We ran LAK on ZnSc2SnN4 (Pm) and found that its unit cell volume is 115.8 Å³, its number of formula units Z is 1 and its volume per atom is 14.47 Å³.

We ran r²SCAN on Ta<sub>8</sub>Nb<sub>21</sub> (I4/m) and found that its volume of the unit cell is 1045 Å³, its number of formula units Z is 2 and its volume per atom is 18.02 Å³.

When La4RhSn (P21/m) is calculated with r²SCAN, the volume of the conventional unit cell (12 atoms) is 388.9 Å³.

When CaMnAlIn<sub>2</sub> (P4/mmm) is calculated with optB86b-vdW+U (remark: not the ground state; doubtful), the unit-cell volume (5 atoms) is 114.6 Å³ and the volume per atom is 22.93 Å³.

We ran r²SCAN on Pt<sub>2</sub>NiSi (Pnma) and found that its unit cell volume is 214.4 Å³ and its number of atoms in the cell is 16.

When SrLa<sub>3</sub>Mg<sub>4</sub> (P4/mmm) is calculated with PBEsol+U, the conventional cell volume is 248.0 Å³, the number of atoms in the cell is 8 and the volume per atom is 31.00 Å³.

We ran r2SCAN+rVV10 on ZnMnCrTe3 (P4mm) and found that its conventional cell volume (Z = 2) is 329.5 Å³.

We ran r²SCAN on Ca3LaMn2O8 (Amm2) and found that its unit cell volume (Z = 2) is 342.7 Å³ and its volume per atom is 12.24 Å³.

We ran RPBE on ordered GaP<sub>0.5</sub>Sb<sub>0.5</sub> (P3m1) and found that its conventional cell volume is 106.4 Å³ and its number of atoms in the cell is 4.

When Ru2VGa (Cmcm) is calculated with r²SCAN, the cell volume V (Z = 8) is 426.9 Å³.

We ran LDA on CrTi<sub>2</sub>HfN<sub>4</sub> (P2/m) and found that its volume of the unit cell (Z = 1) is 75.22 Å³.

We ran PBEsol on CaBi<sub>2</sub>SnO<sub>6</sub> (R3) and found that its volume of the unit cell (hexagonal axes) is 439.8 Å³, its number of atoms in the cell is 30 and its volume per atom is 14.66 Å³.

We ran PET-OMAD-S (machine-learned potential) on Heusler ScCu2Ga (Fm-3m) and found that its conventional cell volume is 226.9 Å³ and its number of formula units Z is 4.

We ran r²SCAN on hexagonal ReB<sub>2</sub> (P6<sub>3</sub>/mmc) and found that its unit cell volume is 54.42 Å³ and its number of atoms in the cell is 6.

When C10H8BrP3O2 (P21/m) is calculated with r2SCAN+D3(BJ), the volume of the conventional unit cell is 648.2 Å³ and the number of atoms in the cell is 48.

When Ba<sub>5</sub>Au<sub>2</sub>Ga<sub>2</sub> (Cmce) is calculated with r²SCAN, the cell volume V (36 atoms) is 1329 Å³.

When Cu5O8 (F-43m) is calculated with PBEsol, the unit cell volume is 543.1 Å³, the number of formula units Z is 4 and the volume per atom is 10.44 Å³.

When Ni<sub>2</sub>GaGe (Fm-3m) is calculated with r²SCAN, the cell volume V is 194.6 Å³ and the number of formula units Z is 4.

We ran optB86b-vdW on LuHfZr<sub>2</sub> (Cmmm) and found that its unit cell volume (Z = 2) is 186.3 Å³ and its volume per atom is 23.29 Å³.

We ran PET-OMat-S (machine-learned potential) on ordered SnSe<sub>0.5</sub>S<sub>0.5</sub> (C2/m) and found that its unit cell volume (16 atoms) is 421.6 Å³.

We ran r2SCAN+U on Cd<sub>3</sub>Mn<sub>2</sub>O<sub>5</sub> (R-3m) and found that its unit cell volume (hexagonal axes) is 366.9 Å³, its number of atoms in the cell is 30 and its volume per atom is 12.23 Å³.

We ran PBEsol on BaS<sub>3</sub> (Aea2) and found that its unit cell volume (16 atoms) is 432.7 Å³.

When Y<sub>2</sub>PtCu<sub>3</sub>Al<sub>4</sub> (P-4m2) is calculated with r²SCAN, the unit cell volume (Z = 1) is 173.5 Å³ and the volume per atom is 17.35 Å³.

We ran PBEsol on Pt5Cd (C2/m) and found that its unit cell volume is 185.9 Å³ and its number of formula units Z is 2.